First-principles data

Task: estimate the r²SCAN result for PdSe in P42/m.
Answer: density of electronic states g(E) within roughly 0.4 eV on either side of the Fermi level 0.145 states/eV per atom

Q: What does PW91 give for tetragonal AlCdCuFe in P4mm, No. 99 (external pressure of 8 GPa)?
A: The magnetic moment per atom is 0.52 μB/atom.

Task: estimate the r²SCAN+rVV10 result for orthorhombic Be2Br2I4Zn in Ibam, No. 72.
Answer: calculated minimum direct energy gap 3.78 eV

Task: estimate the r²SCAN result for tetragonal Sb2TlZn2 in I4/mmm, No. 139.
Answer: calculated band gap 0.00 eV

Task: estimate the PBEsol result for A15 Nb3Sn in Pm-3n, No. 223 ((001) in-plane biaxial strain of +1.5%) (remark: doubtful).
Answer: strain energy 2.602 meV/atom

Q: What does r²SCAN+U give for tetragonal BeMnO4Si in I-4, No. 82?
A: The largest site-resolved magnetic moment is 4.19 μB, the magnetisation μ_0M is 0.00 T and the energy gain of the FM state over the most stable alternative spin configuration is -6.5 meV per magnetic atom.

Task: estimate the PBEsol result for tetragonal CaIrSi3 in I4mm, No. 107 (lattice fixed to that of LaIrSi3).
Answer: intrinsic resistivity at 300 K 30.3 μΩ-cm

Task: estimate the HSE06 with spin-orbit coupling result for ThCuPO in P4/nmm.
Answer: signed inversion gap at the HSE06 level (positive if normal, negative if inverted) -0.09 eV, HSE06 band gap including spin–orbit coupling 0.00 eV and HSE06 topologically non-trivial gap 0.00 eV